Simulation summary

Cs2K2ZnAs2 (space group R-3m) by SOGGA -> calculated E_g^dir 1.091 eV
Na3AsS4 (space group I-43m) by r2SCANh -> calculated E_g^dir 2.716 eV